Computed values

Task: estimate the DFT (r2SCAN) result for ErZnAsO (space group P4/nmm, #129).
Answer: unit cell volume (8 atoms) 134.2 Å³

Task: estimate the DFT (LDA) result for KPdO6Br (space group P312, #149).
Answer: unit cell volume 125.0 Å³ and number of atoms in the cell 9

Task: estimate the CHGNet 0.3.0 (machine-learned potential) result for Sr2PdO3 (space group Immm, #71).
Answer: unit cell volume 186.8 Å³, number of atoms in the cell 12 and volume per atom 15.56 Å³

Q: What does DFT (r2SCAN) give for NaCo2O4 (space group Pmmn, #59)?
A: The unit cell volume (14 atoms) is 147.7 Å³ and the volume per atom is 10.55 Å³.

Task: estimate the optB88-vdW result for PdP2 (space group C2/c, #15).
Answer: unit cell volume 207.0 Å³ and number of atoms in the cell 12

Task: estimate the vdW-DF3-opt1 result for InGa3PSb3 (space group Pmm2, #25).
Answer: unit cell volume 222.8 Å³ and number of formula units Z 1

Task: estimate the vdW-DF2 result for ZrTi7Si8 (space group Pmmm, #47).
Answer: unit cell volume 258.8 Å³, number of formula units Z 1 and volume per atom 16.17 Å³

Task: estimate the hybrid DFT (HSE06) result for TaAl2W3 (space group P4/mmm, #123).
Answer: unit cell volume 94.19 Å³ and number of formula units Z 1

Q: What does hybrid DFT (HSE06) give for CdGa4P4Se (space group R3m, #160)?
A: The unit cell volume (hexagonal axes, 30 atoms) is 653.7 Å³.

Q: What does DFT (r2SCAN) give for Ac3Ir (space group C2/m)?
A: The unit cell volume (16 atoms) is 671.0 Å³.

Q: What does hybrid DFT (HSE06) give for chalcopyrite AgGaS2?
A: The unit cell volume (Z = 4) is 348.3 Å³ and the volume per atom is 21.77 Å³.

Task: estimate the DFT (PBEsol) result for ScAl3N4 (space group C2/m).
Answer: unit cell volume (32 atoms) 340.1 Å³